DFT results

With r2SCAN, we obtain for Au7 Si4 Y3 (C2/m) a mean Bader charge on yttrium atoms of 1.80 e, a mean Bader charge on gold atoms of -0.87 e and a mean Bader charge on silicon atoms of 0.17 e.
With r2SCAN, we obtain for TiTa5Nb4 (C2/m) a mean Bader charge on titanium atoms of 1.03 e, a mean Bader charge on tantalum atoms of -0.23 e and a mean Bader charge on niobium atoms of 0.03 e.